Formula & Space group & Theory & Result & measured \\
\hline
Ba$_{2}$SnS$_{4}$ (barium tin sulfide) & #14 & r²SCAN+rVV10 & vibrational entropy S$_{vib}$ at T = 50 K 42.0 J/(mol K); vibrational entropy S$_{vib}$ at T = 100 K 104.3 J/(mol K); vibrational entropy S$_{vib}$ at T = 200 K 197.4 J/(mol K); vibrational entropy S$_{vib}$ at T = 298 K 260.4 J/(mol K); vibrational entropy S$_{vib}$ at T = 600 K 378.0 J/(mol K); vibrational entropy S$_{vib}$ at T = 1000 K 466.2 J/(mol K) & - \\
intermetallic Ca$_{6}$In$_{5}$Sn & #65 & r²SCAN & E above hull 36 meV atom⁻¹; cohesive energy E$_{c}$ 2.91 eV/atom; total DOS at the Fermi energy 0.45 per eV per atom; band value of the electronic specific heat coefficient 12.6 mJ/(mol K²); volumetric mass density 4.57 g/cm³; ΔH$_{f}$ (incl. SOC) -0.601 eV/atom & - \\
intermetallic Sc$_{8}$Ag$_{2}$Al & #12 & r²SCAN & E above hull 75 meV atom⁻¹; cohesive energy E$_{c}$ 3.92 eV/atom; total DOS at the Fermi energy 1.21 per eV per atom; band value of the electronic specific heat coefficient 31.5 mJ/(mol K²); volumetric mass density 4.12 g/cm³ & - \\
intermetallic GdY$_{3}$Au$_{4}$ & #6 & r²SCAN & E above hull 10 meV atom⁻¹; cohesive energy E$_{c}$ 4.69 eV/atom; total DOS at the Fermi energy 0.75 per eV per atom; band value of the electronic specific heat coefficient 14.24 mJ/(mol K²); volumetric mass density 10.49 g/cm³; ΔH$_{f}$ (incl. SOC) -0.968 eV/atom & - \\
2H-NbSe$_{2}$ & - & PBEsol+DMFT & linear specific heat coefficient γ 8.433 mJ/(mol K²) & Sommerfeld coefficient 18.51 mJ/(mol K²) (2H) \\
Ti2AuAl2 & P4/mbm & r²SCAN & E above hull 75 meV atom⁻¹; cohesive energy E$_{c}$ 4.44 eV/atom; total DOS at the Fermi energy 0.34 per eV per atom; band value of the electronic specific heat coefficient 3.95 mJ/(mol K²); volumetric mass density 6.93 g/cm³; ΔH$_{f}$ (incl. SOC) -0.462 eV/atom & - \\
AgNiSe4 & P2/c & r²SCAN & E above hull 84 meV atom⁻¹; cohesive energy E$_{c}$ 3.06 eV/atom; total DOS at the Fermi energy 0.73 per eV per atom; band value of the electronic specific heat coefficient 10.26 mJ/(mol K²); volumetric mass density 6.23 g/cm³ & - \\
Ca$_{2}$LaScS$_{4}$ (calcium lanthanum scandium sulfide) & #10 & r²SCAN & E above hull 98 meV atom⁻¹; cohesive energy E$_{c}$ 5.26 eV/atom; total DOS at the Fermi energy 0.43 per eV per atom; band value of the electronic specific heat coefficient 8.08 mJ/(mol K²); volumetric mass density 3.65 g/cm³ & - \\
Ti$_{5}$TaC$_{5}$ (titanium tantalum carbide) & #12 & r²SCAN & E above hull 26 meV atom⁻¹; cohesive energy E$_{c}$ 7.25 eV/atom; total DOS at the Fermi energy 0.34 per eV per atom; band value of the electronic specific heat coefficient 8.7 mJ/(mol K²); volumetric mass density 6.45 g/cm³; ΔH$_{f}$ (incl. SOC) -0.934 eV/atom & - \\
intermetallic MnCo$_{2}$Sn$_{3}$ & #65 & r²SCAN & E above hull 83 meV atom⁻¹; cohesive energy E$_{c}$ 3.75 eV/atom; total DOS at the Fermi energy 0.32 per eV per atom; band value of the electronic specific heat coefficient 4.50 mJ/(mol K²); volumetric mass density 8.19 g/cm³; ΔH$_{f}$ (incl. SOC) -0.004 eV/atom & - \\
Gd₃ZnAlS₇ & P6₃ & r²SCAN & C$_{v}$(50 K) 78 J/(mol K); C$_{v}$(100 K) 163 J/(mol K); C$_{v}$(200 K) 244 J/(mol K); C$_{v}$(298 K) 270 J/(mol K); C$_{v}$(600 K) 292 J/(mol K); C$_{v}$(1000 K) 296 J/(mol K) & - \\
Sc2MnPt3Si4 & P-4m2 & r²SCAN & E above hull 19 meV atom⁻¹; cohesive energy E$_{c}$ 5.66 eV/atom; total DOS at the Fermi energy 0.34 per eV per atom; band value of the electronic specific heat coefficient 8.0 mJ/(mol K²); volumetric mass density 8.73 g/cm³; ΔH$_{f}$ (incl. SOC) -0.956 eV/atom & - \\
LuNiO3 & Imma & r²SCAN & E above hull 73 meV atom⁻¹; cohesive energy E$_{c}$ 5.93 eV/atom; total DOS at the Fermi energy 0.10 per eV per atom; band value of the electronic specific heat coefficient 1.15 mJ/(mol K²); volumetric mass density 9.11 g/cm³ & - \\
Cr2Ir3B5 & Imm2 & r²SCAN & E above hull 42 meV atom⁻¹; cohesive energy E$_{c}$ 6.21 eV/atom; total DOS at the Fermi energy 0.31 per eV per atom; band value of the electronic specific heat coefficient 7.3 mJ/(mol K²); volumetric mass density 12.24 g/cm³; ΔH$_{f}$ (incl. SOC) -0.278 eV/atom & - \\
NaSr$_{3}$RhO$_{6}$ (sodium strontium rhodium oxide) & #167 & r²SCAN & vibrational entropy S$_{vib}$ at T = 50 K 14 J/(mol K); vibrational entropy S$_{vib}$ at T = 100 K 64 J/(mol K); vibrational entropy S$_{vib}$ at T = 200 K 167 J/(mol K); vibrational entropy S$_{vib}$ at T = 298 K 253 J/(mol K); vibrational entropy S$_{vib}$ at T = 600 K 427 J/(mol K); vibrational entropy S$_{vib}$ at T = 1000 K 562 J/(mol K) & - \\
Y$_{8}$Pt$_{3}$Te$_{4}$S & #166 & r²SCAN+rVV10 & E above hull 59 meV atom⁻¹; cohesive energy E$_{c}$ 5.68 eV/atom; total DOS at the Fermi energy 0.67 per eV per atom; band value of the electronic specific heat coefficient 25.1 mJ/(mol K²); volumetric mass density 7.20 g/cm³; ΔH$_{f}$ (incl. SOC) -1.541 eV/atom & - \\
L12 AgAu3 & Pm-3m & r²SCAN & E above hull 0.0 meV atom⁻¹; cohesive energy E$_{c}$ 3.34 eV/atom; total DOS at the Fermi energy 0.27 per eV per atom; band value of the electronic specific heat coefficient 2.56 mJ/(mol K²); volumetric mass density 16.64 g/cm³; ΔH$_{f}$ (incl. SOC) -0.058 eV/atom & - \\
Ca$_{4}$In$_{2}$O (calcium indium oxide) & #141 & r²SCAN & E above hull 24 meV atom⁻¹; cohesive energy E$_{c}$ 3.55 eV/atom; total DOS at the Fermi energy 0.14 per eV per atom; band value of the electronic specific heat coefficient 2.31 mJ/(mol K²); volumetric mass density 4.03 g/cm³ & - \\
Li$_{4}$MnNp$_{3}$Se$_{8}$ (lithium manganese neptunium selenide) & #166 & r²SCAN & E above hull 13 meV atom⁻¹; cohesive energy E$_{c}$ 4.25 eV/atom; total DOS at the Fermi energy 0.17 per eV per atom; band value of the electronic specific heat coefficient 6.2 mJ/(mol K²); volumetric mass density 6.37 g/cm³; ΔH$_{f}$ (incl. SOC) -1.549 eV/atom & - \\
V$_{7}$CrC$_{4}$O$_{4}$ & #8 & PBEsol+DMFT & linear specific heat coefficient γ 35.04 mJ/(mol K²) & - \\
CaAu$_{4}$Si$_{2}$ (calcium gold silicide) & #65 & r²SCAN & E above hull 0.0 meV atom⁻¹; cohesive energy E$_{c}$ 4.00 eV/atom; total DOS at the Fermi energy 0.37 per eV per atom; band value of the electronic specific heat coefficient 6.16 mJ/(mol K²); volumetric mass density 11.29 g/cm³; ΔH$_{f}$ (incl. SOC) -0.426 eV/atom & - \\
VFe5Pt6 & Cmmm & r²SCAN & E above hull 0.0 meV atom⁻¹; cohesive energy E$_{c}$ 5.59 eV/atom; total DOS at the Fermi energy 0.52 per eV per atom; band value of the electronic specific heat coefficient 14.5 mJ/(mol K²); volumetric mass density 14.87 g/cm³; ΔH$_{f}$ (incl. SOC) -0.404 eV/atom & - \\
BaCuO$_{2}$ (barium copper oxide) & #131 & r²SCAN+U, quasi-harmonic to first order, at constant pressure, with the electrons' part, if any & heat capacity at constant pressure at room temperature (r2SCAN+U) 88.8 J/(mol K) & - \\
La$_{10}$Ga$_{5}$Cl$_{4}$ (lanthanum gallium chloride) & #140 & r²SCAN+rVV10 & E above hull 0.0 meV atom⁻¹; cohesive energy E$_{c}$ 4.56 eV/atom; total DOS at the Fermi energy 0.51 per eV per atom; band value of the electronic specific heat coefficient 22.6 mJ/(mol K²); volumetric mass density 6.06 g/cm³ & - \\